Simulation summary

With r2SCAN+rVV10, we obtain for Al2BaAs2 (P21/c) an electron mass (at 3° from c) of 0.34 m_e, an electron mass (along b) of 0.64 m_e and an electron mass (at 3° from the normal to the bc plane) of 0.97 m_e.

With r²SCAN, we obtain for Pb4LiRb3 (Cmcm) an electron mass (along b) of 0.25 m_e, an electron mass (along a) of 0.27 m_e and an electron mass (along c) of 0.47 m_e.

Calculations on Sr3MoO6 (R-3) with r²SCAN yield an electron mass (in the ab plane) of 1.9 m_e and an electron mass (along c) of 2.4 m_e.

Calculations on Ir2S2BrCl (Pmm2) with r2SCAN+rVV10 yield an electron mass (along b) of 0.070 m_e, an electron mass (along a) of 2.4 m_e and an electron mass (along c) of 16 m_e.

With r²SCAN, we obtain for TiSe2O6 (P21/c) an electron mass (at 3° from a) of 1.5 m_e, an electron mass (along b) of 1.6 m_e and an electron mass (at 3° from the normal to the ab plane) of 4.4 m_e.

With r2SCAN+U, we obtain for V13BaO18 (P1) an electron mass (at 10° from b) of 7.6 m_e.

With r²SCAN, we obtain for TlBa2NbO6 (I4/m) an electron mass (in the ab plane) of 0.34 m_e and an electron mass (along c) of 0.36 m_e.

Calculations on Ag2SeO4 (I-42m) with r²SCAN yield an electron mass (in the ab plane) of 0.35 m_e and an electron mass (along c) of 0.48 m_e.

With r2SCAN+rVV10, we obtain for KSnC2O4F (P21/c) an electron mass (along b) of 2.4 m_e, an electron mass (at 18° from c) of 3.2 m_e and an electron mass (at 18° from the normal to the bc plane) of 6.6 m_e.

Calculations on AgOsP2O8 (C2/m) with r²SCAN yield an electron mass (at 4° from a) of 8.2 m_e, an electron mass (along b) of 15 m_e and an electron mass (at 4° from the normal to the ab plane) of 35 m_e.

With r²SCAN, we obtain for AlBaNaF6 (Pna21) an electron mass (along a) of 0.52 m_e, an electron mass (along b) of 0.56 m_e and an electron mass (along c) of 0.60 m_e.

With r2SCAN+rVV10, we obtain for C16H11BrN2O3 (P-1) an electron mass (at 15° from b) of 8.2 m_e and an electron mass (at 16° from the normal to the ab plane) of 35 m_e.

With r2SCAN+rVV10, we obtain for C4H4AgN3O2 (Pca21) an electron mass (along a) of 4.2 m_e.

With r2SCAN+rVV10, we obtain for BiSr4Te2Br (I4/mmm) an electron mass (in the ab plane) of 0.35 m_e and an electron mass (along c) of 0.37 m_e.

With r2SCAN+U+rVV10, we obtain for CrHCl4 (C2/c) an electron mass (along b) of 28 m_e and an electron mass (at 13° from [10−1]) of 42 m_e.

With r2SCAN+rVV10, we obtain for BaN (C2/m) an electron mass (normal to the ab plane) of 1.7 m_e, an electron mass (along b) of 1.9 m_e and an electron mass (along a) of 3.1 m_e.

Calculations on NbP2S8 (P-4n2) with r²SCAN yield an electron mass (in the ab plane) of 2.0 m_e and an electron mass (along c) of 5.5 m_e.

Calculations on Bi3O4F (P2/c) with r²SCAN yield an electron mass (at 28° from [101]) of 0.39 m_e, an electron mass (along b) of 0.51 m_e and an electron mass (along [10−1]) of 0.69 m_e.

With r²SCAN, we obtain for BaSr2CuF8 (P-1) an electron mass (at 6° from [1−10]) of 27 m_e and an electron mass (at 9° from the normal to the ab plane) of 45 m_e.

With r²SCAN, we obtain for CuAs2O6 (C2/m) an electron mass (along b) of 2.1 m_e, an electron mass (at 31° from the normal to the ab plane) of 3.9 m_e and an electron mass (at 31° from a) of 15 m_e.

Calculations on Na2SrVCl6 (R3) with r2SCAN+U+rVV10 yield an electron mass (in the ab plane) of 7.2 m_e and an electron mass (along c) of 6.3 m_e.

With r2SCAN+rVV10, we obtain for P4N3Cl11 (R3) an electron mass (in the ab plane) of 5.2 m_e and an electron mass (along c) of 3.3 m_e.

Calculations on Ni4Ti2HfSb4 (I-42m) with r²SCAN yield an electron mass (in the ab plane) of 2.1 m_e and an electron mass (along c) of 0.65 m_e.

With r2SCAN+rVV10, we obtain for Pu2NpK2S6 (C2/m) an electron mass (along a) of 4.1 m_e and an electron mass (along b) of 5.2 m_e.

With r²SCAN, we obtain for ReRbF6 (R-3m) an electron mass (in the ab plane) of 8.6 m_e and an electron mass (along c) of 10 m_e.

Calculations on PuAgKCl5 (C2/c) with r2SCAN+rVV10 yield an electron mass (along c) of 6.2 m_e.

Calculations on Bi2PmNa3Te6 (C2/m) with r2SCAN+rVV10 yield an electron mass (along a) of 0.38 m_e, an electron mass (along b) of 0.54 m_e and an electron mass (normal to the ab plane) of 1.0 m_e.

With r²SCAN, we obtain for IrLu2Ba3O9 (P-3m1) an electron mass (in the ab plane) of 1.6 m_e.

With r2SCAN+U, we obtain for LiMnBO3 (P-6) an electron mass (in the ab plane) of 0.65 m_e and an electron mass (along c) of 0.38 m_e.

Calculations on NpSe2O6 (P21/c) with r²SCAN yield an electron mass (at 7° from the normal to the bc plane) of 9.4 m_e and an electron mass (along b) of 11 m_e.

With r²SCAN, we obtain for PuBa2CsO6 (P21/c) an electron mass (at 2° from a) of 8.4 m_e, an electron mass (at 2° from the normal to the ab plane) of 28 m_e and an electron mass (along b) of 40 m_e.

With r2SCAN+rVV10, we obtain for CsBa2US5 (Immm) an electron mass (along a) of 3.5 m_e, an electron mass (along c) of 4.0 m_e and an electron mass (along b) of 6.4 m_e.